Computed values

Q: What does r2SCAN+rVV10 give for the (102) face of Cu2C3N3H5I2 (No. 2) (top layer H, then CN)?
A: The onset of empty surface states below the bulk CB edge is 0.71 eV and the mean tensile surface stress (τ_11 + τ_22)/2 is 0.0 N/m.

Task: estimate the r²SCAN result for Cu2CdSnSe3S (No. 8).
Answer: elastic constant C11 100 GPa, elastic constant C12 33.9 GPa, elastic constant C13 53.6 GPa, elastic constant C22 104 GPa, elastic constant C23 53.0 GPa and elastic constant C33 80.3 GPa

Q: What does r²SCAN give for HfGe2O6 (No. 15)?
A: The percentage change in lattice constant a for a volume change of 1% is 0.38, the Δb/b (%) per 1% ΔV/V is 0.26 and the percent change in lattice parameter c per 1% change in volume is 0.35.

Task: estimate the r²SCAN result for V2Se (No. 12).
Answer: d(log moment)/d(log volume) 2.89 and bulk modulus of elasticity 79.3 GPa

Task: estimate the r²SCAN result for FeNi5Cu2 (I4/mmm).
Answer: incompressibility 199 GPa

Task: estimate the r²SCAN result for ScTaSi2O8 (I-4m2).
Answer: rate of change of the band gap with pressure 21.5 meV/GPa, computed band gap volume deformation potential -5.08 eV, computed volume deformation potential of the minimum direct band gap -6.17 eV and bulk modulus of elasticity 236 GPa

Q: What does r²SCAN give for Y2NiPt3Al2 (P3m1)?
A: The computed band gap with SOC is 0.00 eV.

Task: estimate the r2SCAN+U result for K6Co2O7 (P21/c).
Answer: electron DOS mass m_de 18 m_e, N_c at room temperature 1.9e+21 cm^-3, gap to the next-higher conduction band in the same spin channel 0.00 eV, hole effective mass 20 m_e, m*_DOS,h 12 m_e and effective density of states in the valence band at room temperature 1e+21 cm^-3

Task: estimate the r2SCAN+rVV10 result for K2CaMgBr6 (P21/c).
Answer: E_above_hull 17 meV/atom, cohesive energy of the solid 3.48 eV atom⁻¹ and ρ 3.41 g/cm^3

Q: What does r²SCAN give for Cu2ZnSnSe2S2 (No. 42) (at 300 K)?
A: The median mean free path of heat carriers is 200 nm, the median group velocity of heat-carrying phonons is 2.3 km s⁻¹ and the median lifetime of heat-carrying phonons is 79 ps.

Q: What does HSE06 give for CdV2O2F8 (No. 2)?
A: The computed E_g is 5.26 eV.

Q: What does TM give for Sn substituting for Zn (6-fold site) in Zr3Zn3N (Fd-3m) (1 in 12)?
A: The density of states within about 0.4 eV of the Fermi energy is 0.623 states/eV per atom.

Task: estimate the r²SCAN result for BaCaRu2Ge2 (No. 99).
Answer: ΔH_f -0.54 eV atom⁻¹

Task: estimate the vdW-DF2 result for the (001) face of SrV2O6 (strontium metavanadate) (No. 15) (8.4 Å film).
Answer: computed minimum vertical band gap 2.727 eV

Q: What does r²SCAN give for DyNi4Au (No. 216)?
A: The Dy site magnetic moment without 4f moments is -0.06 μ_B and the Ni site magnetic moment without 4f moments is 0.42 μ_B.

Task: estimate the r²SCAN result for Sr6ZrO8 (No. 225).
Answer: shear modulus G 59 GPa and elastic modulus (E) 145 GPa

Q: What does r2SCAN+rVV10 give for C4H3N3O (No. 33)?
A: The electron effective mass along a is 1.3 m_e, the electron effective mass along c is 31 m_e and the b-axis electron effective mass is 33 m_e.

Q: What does r²SCAN give for Ag2MgAlS4 (No. 82)?
A: The N_4d(E_F) of Ag in states/(eV·Ag atom) is 0.56, the N_3p(E_F) of Al in states/(eV·Al atom) is 0.031 and the N_3p(E_F) of S in states/(eV·S atom) is 0.75.

Q: What does r2SCAN+rVV10 with HSE06 band edges give for the hexagonal CdS(10-10)/KMgF3(100) heterojunction?
A: The band offset VBM(film) − VBM(substrate) is 3.33 eV and the band offset CBM(film) − CBM(substrate) is -4.27 eV.

Q: What does r²SCAN give for ZrNbCu (No. 129)?
A: The elastic constant C11 is 197 GPa, the elastic constant C12 is 96.4 GPa, the elastic constant C13 is 106 GPa, the elastic constant C33 is 216 GPa, the elastic constant C44 is 44.2 GPa and the elastic constant C66 is 52.5 GPa.

Task: estimate the r2SCAN+rVV10 result for ThP2S6 (No. 84) (at 300 K).
Answer: 100 × F_cubic/F_harmonic at classical thermal displacements 15, 4ph percentage of the scattering rate of heat-carrying modes 18 and Wigner coherence term as a percentage of total κ_L 5

Q: What does r²SCAN give for MgPd2Zn5 (Pbam)?
A: The plasma energy ħω_p is 7.65 eV, the Fermi velocity v_F (rms) is 10.8 ×10⁵ m/s, the λ × ρ_0 is 9.39 ×10⁻¹⁶ Ω m², the ω_p,min is 7.47 eV, the max. plasma freq. is 7.77 eV and the best-axis ρλ is 9.10 ×10⁻¹⁶ Ω m².

Q: What does r2SCAN+rVV10 with HSE06 band edges give for the CaS(100)/OsSb2(010) heterojunction?
A: The band offset VBM(film) − VBM(substrate) is -0.295 eV and the band offset CBM(film) − CBM(substrate) is 2.22 eV.

Q: What does r²SCAN give for CaIn3Ga (No. 12)?
A: The σ_abs/V for a small spherical nanoparticle in water at λ = 400–700 nm is 9.8 μm²/μm³ and the σ_abs/V for a small spherical nanoparticle in water at λ = 700–1350 nm is 2.6 μm²/μm³.